First-principles data

The (110) surface plane of MoTi5 in #2 (film 5.3 angstroms in thickness) was studied in r²SCAN, where its surface energy per unit area equals 2.35 J m-2. Within r²SCAN, the (0001) surface plane of Ga2Pt2YLa in #164 (terminated by half a layer of La, with PtGa beneath) is found to have a surface energy per unit area of 1.19 J m-2.